Calculations on NbCo6Al5 [Cmmm] with DFT-r2SCAN yield an elastic stiffness constant C44 of 130 GPa, an elastic stiffness constant C55 of 135 GPa and an elastic stiffness constant C66 of 78.2 GPa.
With DFT-r2SCAN, we obtain for IrSn3Ge [C2/m] a NN Ir–Ge separation of 2.48 Å and a NN Ir–Sn separation of 2.71 Å.
Calculations on the (21-30) facet of wurtzite ZnS [P6_3mc] with DFT-r2SCAN yield an E_surf of 0.51 J m-2.
With r2SCAN with HSE06 band edges, we obtain for an oxygen interstitial (O_i) in brannerite-type V2MgO6 (at the chemical potential limit most favorable to the defect) a formation energy for E_F in the middle of the band gap of 2.69 eV.